Computed values

Be2SnSiP4 (I-4), interstitial Al; r2SCAN, against HSE06's band edges; deepest defect level measured from the nearest band edge: 0.69 eV
CaSb4Te7 (P-3m1), Sn on Sb's site; a hydrogen-like model (on r2SCAN+rVV10's band mass) (remark: a hydrogen-like estimate); deepest defect level measured from the nearest band edge: 0.00 eV; dopant acceptor level above the VBM: 0.00 eV
tetragonal PbSnTe2 (lead tin telluride) (P4/mmm, tetragonal), Cd_i; a hydrogen-like model (on r2SCAN+rVV10's band mass) (remark: a hydrogen-like estimate); deepest defect level measured from the nearest band edge: 0.00 eV
Mg4CdTe5 (P3m1), interstitial H; r2SCAN+rVV10, against HSE06's band edges; deepest defect level measured from the nearest band edge: 1.15 eV; donor level below the CBM: 1.15 eV; acceptor CTL w.r.t. VBM: 1.34 eV; formation energy of H_i⁺ at the VBM: 0.82 eV